DFT results

formula; space group; system; theory; remark; result
FrVMo2O8; P-3m1; -; r2SCAN+U; -; "energy above hull 0.0 meV/atom; density 4.19 g/cm³; formation energy with spin-orbit coupling -2.170 eV/atom"
monoclinic TcO₃F (pertechnetyl fluoride); #14; -; r2SCAN+rVV10; -; "bulk over shear modulus 1.48; longitudinal sound speed 3.43 km/s; transverse sound speed 2.05 km/s; mean sound speed 2.26 km/s; Debye temperature 287 K; minimum lattice thermal conductivity 0.76 W/(m K)"
tetragonal Bi₂O₂Se (bismuth oxyselenide); #139; at 10 GPa; DFT (PBEsol); -; calculated smallest direct gap 1.560 eV
monoclinic CaNiSi₂; #12; -; MACE-MPA-0 (machine-learned potential); -; volume 17 Å³ per atom
Sc5Rh4Ir; P4/mmm; -; r2SCAN meta-GGA; -; resistivity times mean free path along worst axis 23.2 ×10⁻¹⁶ Ω m²
BiScTeO6; P-31c; -; r2SCAN meta-GGA; -; "shear modulus 64.5 GPa; Young's modulus 168 GPa; Poisson ratio 0.30; density 6.52 g/cm³; hydrostatic bulk modulus 133 GPa; universal anisotropy index 0.57"
Sc2O; Fd-3m; -; r2SCAN meta-GGA; -; formation energy -2.1 eV per atom
hexagonal UPtIn; #189; +1.5% biaxial strain in the (10-10) plane; DFT (PBEsol); -; volume 21 Å³ per atom
hexagonal TaMnSi(0001) surface; #189; top layer Ta₃Si, then Mn₃Si₂; r2SCAN meta-GGA; -; work function 4.5 eV
Pd2SnTe3; P-3m1; -; r2SCAN+rVV10; -; states at Fermi level with spin-orbit coupling 0.58 per eV per atom
amorphous Si82Mg18 oxide; -; -; r2SCAN with HSE06's shift; a learned potential made the glass; "calculated Tauc gap 6.744 eV; refractive index at 633 nm 1.504"
trigonal NaLiMgSe₂; #156; -; r2SCAN shifted to the HSE06 gap; -; "refractive index at 589 nm (across c) 2.14; refractive index at 589 nm (along c) 2.18"